At the DFT-PBEsol level, orthorhombic hafnium zirconium niobium nitride (HfZr2NbN4) (No. 65) shows a volume of the conventional unit cell of 181.7 Å³ and a number of formula units Z of 2.

At the r²SCAN+rVV10 level, Bi4O7 (P-1) shows a volume of the conventional unit cell of 337.9 Å³, a number of formula units Z of 2 and a volume per atom of 15.36 Å³.

At the revM06 level, tetragonal lithium aluminum disulfide (LiAlS2) (No. 122) shows a unit cell volume (Z = 4) of 314.3 Å³.

At the DFT-PBE level, monoclinic ordered Sn0.5Ge0.5S (No. 8) shows a conventional cell volume (8 atoms) of 185.0 Å³.

At the DFT-r2SCAN level, rhombohedral zirconium (Zr) (No. 166) shows a cell volume V (hexagonal axes) of 212.0 Å³ and a number of atoms in the cell of 9.

At the PBE+D3(BJ) level, In3B5N8 (P3m1) shows a cell volume of 181.9 Å³ and a number of formula units Z of 1.

At the DFT-PBEsol level, tetragonal SrCuSeF (No. 129) shows a unit cell volume of 140.0 Å³, a number of atoms in the cell of 8 and a volume per atom of 17.50 Å³.

At the DFT-r2SCAN level, rhombohedral ruthenium cobalt palladium silicide (RuCoPd2Si8) (No. 166) shows a volume of the unit cell (hexagonal axes) of 528.6 Å³ and a number of atoms in the cell of 36.

At the DFT-r2SCAN level, defect chalcopyrite manganese gallium sulfide shows a cell volume of 306.2 Å³ and a number of formula units Z of 2.

According to HISS, cubic Hf-Ir-Zn compound HfIr2Zn (No. 225) has a cell volume (Z = 4) of 243.6 Å³.

At the r²SCAN+U level, triclinic Ni2InGeO6 (No. 1) shows a volume of the unit cell of 101.9 Å³ and a number of atoms in the cell of 10.

At the DFT-PBEsol level, rhombohedral Sn3NO4F3 (No. 146) (remark: doubtful: two programs disagree under PBEsol) shows a unit-cell volume (hexagonal axes, Z = 3) of 572.2 Å³.

According to r²SCAN+U, monoclinic CsNaMnAs2O6 (No. 4) has a volume of the unit cell of 405.7 Å³ and a number of formula units Z of 2.

At the PET-MAD-S 1.6 (machine-learned potential) level, orthorhombic TaSi2CGe2 (No. 44) shows a conventional cell volume of 212.5 Å³, a number of atoms in the cell of 12 and a volume per atom of 17.71 Å³.

At the r²SCAN+D4 level, hexagonal Ca-Ag-In compound CaAg2In (No. 194) shows a unit cell volume (8 atoms) of 179.2 Å³.

At the DFT-PBEsol level, cubic Al4Sb3As (No. 215) shows a conventional cell volume of 221.1 Å³ and a number of formula units Z of 1.

At the DFT-PBEsol level, monoclinic ordered Hf0.5Zr0.5SnS4 (No. 12) shows a unit cell volume (24 atoms) of 550.6 Å³.

At the N12 level, rhombohedral ordered Cd0.8Hg0.2S0.2Te0.8 (No. 160) shows a volume of the conventional unit cell (hexagonal axes) of 981.5 Å³, a number of atoms in the cell of 30 and a volume per atom of 32.72 Å³.

According to r²SCAN+D3(BJ), monoclinic tin hafnium niobium sulfide (SnHfNb2S8) (No. 10) has a unit cell volume (Z = 1) of 255.5 Å³.

At the DFT-r2SCAN level, Li2ZnO2 (P222) shows a unit cell volume of 99.40 Å³ and a number of formula units Z of 2.

According to r²SCAN+SOC, Ti2MoSn (Ama2) has a unit cell volume of 275.1 Å³ and a number of atoms in the cell of 16.

At the DFT-PBEsol level, monoclinic nickel platinum boride (NiPt2B3) (No. 12) shows a unit cell volume (Z = 4) of 251.3 Å³.

According to DFT-PBEsol, hexagonal Mo-Ru compound MoRu3 (No. 194) has a cell volume V of 110.2 Å³, a number of formula units Z of 2 and a volume per atom of 13.77 Å³.

At the DFT-r2SCAN level, Ti2HgO (R-3m) shows a unit-cell volume (hexagonal axes) of 340.1 Å³ and a number of formula units Z of 6.

According to DFT-PBE, orthorhombic tin silicide (SnSi3) (No. 42) has a unit-cell volume of 403.3 Å³ and a number of formula units Z of 4.

At the r²SCAN+rVV10 level, tetragonal Ga2SiTe (No. 122) shows a unit-cell volume (16 atoms) of 407.8 Å³.

At the PET-OMat-S (machine-learned potential) level, Cr3Si-type trimolybdenum silicide shows a volume of the conventional unit cell of 117.9 Å³ and a number of formula units Z of 2.

According to DFT-r2SCAN, YGaAl4 (Immm) has a cell volume of 226.9 Å³, a number of atoms in the cell of 12 and a volume per atom of 18.91 Å³.

According to DFT-r2SCAN, CsCl-type MgY has a volume of the unit cell (Z = 1) of 55.39 Å³.

At the DFT-PBEsol level, AgCu3Co2Sb2 (R3m) shows a cell volume (hexagonal axes, 24 atoms) of 361.0 Å³.

At the r²SCAN+U level, monoclinic mercury(I) tungstate (Hg2WO4) (No. 15) shows a cell volume V of 464.5 Å³ and a number of formula units Z of 4.

According to DFT-r2SCAN, tetragonal Li-Cu-Al compound LiCu2Al (No. 123) has a cell volume V of 49.72 Å³ and a number of formula units Z of 1.